DFT results

With PBEsol, we obtain for Cs₂GeSeTe (space group P2₁/m, No. 11) a calculated band gap of 0.8 eV.
Calculations on CaFeSn(PO₄)₃ (space group R3c, No. 161) with r²SCAN+U yield a highest phonon frequency of 1256 cm-1, a highest longitudinal phonon frequency at gamma of 1256 cm-1, a mean phonon frequency of 483 cm-1, a Debye temperature of the mean phonon frequency of 926 K, a widest phonon gap of 271 cm-1 and a zero point energy of 89.8 meV/atom.
With r²SCAN+U, we obtain for MgFe2O4 (space group R-3m) a net moment of 0.0 μB/atom. Experiment gives MgFe2O4 (spinel, Fd-3m) a saturation moment per atom of 0.157 μB.
With r²SCAN+rVV10, we obtain for AgInSiSe₄ (space group I-4, No. 82) a bulk modulus of 34 GPa.
Calculations on a nanosheet of HfZrS₂Te₂ (space group P2/m, No. 10) (1-layer slab) with r²SCAN+D3(BJ) yield a cleavage energy of 0.3 J/m2.
With r²SCAN+rVV10, we obtain for AgVICl₆ (space group P1, No. 1) an energy above hull of 39 meV/atom, a cohesive energy of 2.92 eV/atom, a density of 3.41 g/cm³ and a formation energy with spin-orbit coupling of -0.983 eV/atom.
Calculations on Na₄Ce₃PaTe₈ (space group R-3m, No. 166) with r²SCAN+rVV10 yield a volume of 33 Å³/atom.
With r²SCAN with HSE06 band edges, we obtain for Se on the B site (SeB) in Cu₂B₂SeS₃ (space group C2, No. 5) a transition level above valence band (-2/-3) of 2.33 eV and a transition level below conduction band (-2/-3) of 0.24 eV.
With PBEsol with spin–orbit coupling, we obtain for Zr₂IrSi₂ (space group P4/mbm, No. 127) a superconducting gap of 0.022 meV, a London penetration depth of 100 nm, a coherence length of 1700 nm, a Sommerfeld coefficient with phonon enhancement of 8.5 mJ/(K² mol of formula units), a states of both spins at Fermi level of 0.53 per eV per atom and a plasma energy of 2.2 eV.
With r²SCAN with HSE06 band edges, we obtain for interstitial H in K2UO4 (space group I4/mmm) a transition level above valence band (+1/0) of 2.45 eV and a transition level below conduction band (+1/0) of 1.47 eV.
With r2SCAN, we obtain for La₃GaOS₅ (space group Pnma, No. 62) a rms displacement at 298 K (La, a) of 0.084 Å, a rms displacement at 298 K (La, b) of 0.075 Å, a rms displacement at 298 K (La, c) of 0.087 Å, a rms displacement at 298 K (Ga, a) of 0.082 Å, a rms displacement at 298 K (Ga, b) of 0.087 Å and a rms displacement at 298 K (Ga, c) of 0.093 Å.
Calculations on C8H10Br2Cl4N6O2Pd (space group P-1) with r²SCAN+rVV10 shifted to the HSE06 gap yield a refractive index at long wavelengths of 1.81, an electronic permittivity of 3.27, a refractive index at 589 nm of 1.86, a birefringence at long wavelengths of 0.337, a birefringence at 589 nm of 0.372 and a Abbe number of 21.
Calculations on F on O's site in rhombohedral LaAlO3 (space group R-3c) (in the growth that favours it most) with r²SCAN with HSE06 band edges (remark: further charges may be stable) yield a formation energy with Fermi level at valence band top (charge +1) of -3.55 eV.
Calculations on Mg₂CdO₃ (space group P-3m1, No. 164) with PET-OMat-S (machine-learned potential) yield a volume of 11 Å³/atom.
With HSE06, we obtain for Al on Hf's site in NaHf2(AsO4)3 (space group R-3c) (remark: further charges may be stable) a transition level above valence band (0/-1) of 0.92 eV and a transition level below conduction band (0/-1) of 5.27 eV.
Calculations on NdCrO3 (space group Pnma) (at 600 K) with r²SCAN+U yield a median free path (heat carriers) of 44 nm, a median speed (heat carriers) of 3.4 km/s and a median lifetime (heat carriers) of 11 ps.
With r2SCAN, we obtain for SrAgAl (space group P2₁/c, No. 14) a mean Bader basin volume (Sr) of 21.0 Å³, a mean Bader basin volume (Ag) of 33.5 Å³ and a mean Bader basin volume (Al) of 23.1 Å³.
Calculations on Sc2Mg3 (space group R-3m) with r2SCAN yield a states at the Fermi level per eV per atom of its element (Sc 3d) of 1.16.
Calculations on Sr2CoO2Cl2 (space group I4/mmm) with r²SCAN+U yield a rms displacement at 298 K (Cl, c) of 0.105 Å and a rms displacement at 298 K (Cl, perpendicular to c) of 0.107 Å.
With r²SCAN+rVV10, we obtain for Cu(001) on ZnF2(110) (rutile structure) (remark: this method failed a lab check: a work of adhesion's change between two substrates) a work of separation of 0.78 J/m², a work of adhesion (at most twice the metal's surface energy) of 0.78 J/m² and a contact angle of 128 degrees.
Calculations on a neutral Cl interstitial (Clᵢ) in KCdBiCl₆ (space group P312, No. 149) (27 atoms/cell) with HSE06 yield a calculated widest gap near the Fermi level of 2.460 eV, a calculated gap between filled and empty levels of 2.390 eV, a net spin moment of the cell of 1 μB and a largest spin moment on one atom of 0.489 μB.
Calculations on Li2Ag2MgF6 (space group C2/m) with r²SCAN shifted to the HSE06 gap yield a refractive index at 589 nm (along b) of 1.57, a refractive index at 589 nm (at 38° from c) of 1.57 and a refractive index at 589 nm (at 19° from a) of 1.58.
Calculations on C₆H₁₄ClNO₃Zn (space group P-1, No. 2) with r²SCAN+rVV10 yield an electron density of states mass of 3.2 m_e, an effective density of conduction states at 300 K of 1.5e+20 per cm³, a distance to the next conduction band of 0.29 eV, a hole mass of 4.1 m_e, a hole density of states mass of 7.7 m_e and an effective density of valence states at 300 K of 5.3e+20 per cm³.
Calculations on Na₂LiCaCl₅ (space group Cmc2₁, No. 36) with r²SCAN+rVV10 yield a volume of 23 Å³/atom.
Calculations on CuCrHfS₄ (space group Imma, No. 74) with r2SCAN yield a calculated band gap of 0.5 eV.
With r²SCAN+rVV10 with HSE06 band edges, we obtain for Li on Cd's site in MgCdTe2 (space group Pmc21) (remark: further charges may be stable) an emission width at 300 K (electron capture at charge 0) of 0.33 eV.
With r2SCAN, we obtain for V₁₂PtSi₃ (space group Pmmm, No. 47) an energy of formation of -0.5 eV/atom.
With r2SCAN, we obtain for SrPd4Ga2Al (space group R-3m) a colour CIELAB (L*) of 84, a colour CIELAB (a*) of 2, a colour CIELAB (b*) of 15 and a colour CIELAB (C*) of 15.
Calculations on AgTaS₃ (space group Cmcm, No. 63) with HSE06 with spin–orbit coupling yield a undoped Seebeck coefficient (300 K) of 65 μV/K, a undoped Seebeck coefficient (600 K) of 53 μV/K and a undoped Seebeck coefficient (900 K) of 48 μV/K.
With r²SCAN with spin–orbit coupling, we obtain for valence-band holes in rock salt terbium bismuthide (remark: The undoped crystal's own electrons and holes change the coefficient by 10 μV/K or more up to 10²¹ per cm³ at 300 K, up to 10²¹ at 600 K and up to 10²¹ at 900 K, and the second set's often at heavier doping and lower temperature too. Those values, of which some even have their sign reversed, hang on the overlap, and on giving electrons and holes the same relaxation time. r2SCAN can close a real gap. In the DFT code and without spin-orbit coupling, HSE06 gives these bands no gap) a Seebeck coefficient at 900 K (doping 1e+18 per cm³) of -18 μV/K, a Seebeck coefficient at 900 K (doping 1e+19 per cm³) of -18 μV/K, a Seebeck coefficient at 900 K (doping 1e+20 per cm³) of -16 μV/K and a Seebeck coefficient at 900 K (doping 1e+21 per cm³) of 4 μV/K.
With r²SCAN+U+rVV10, we obtain for TiBr₂F (space group Immm, No. 71) an energy of formation of -2.2 eV/atom.
Calculations on CsEuAsS₃ (space group P2₁/c, No. 14) (for T = 300 K) with r²SCAN+rVV10 yield a median free path (heat carriers) of 7.7 nm, a median speed (heat carriers) of 1.5 km/s and a median lifetime (heat carriers) of 4.4 ps.